DFT results

r2SCAN+U run on V3Fe2CuO12 (P-1) finished: formation energy = -1.88 eV per atom
HSE06 run on Sc4AsTeSe3 (P1), P1 atomic arrangement (remark: doubtful: it includes the strain energy of another functional's geometry) finished: formation energy = -1.67 eV per atom
LDA run on Au2Ca (Imma) (remark: doubtful: it includes the strain energy of another functional's geometry) finished: formation energy = -0.71 eV per atom
PBEsol run on CrV3Ti2 (R-3m) finished: formation energy = 0.01 eV per atom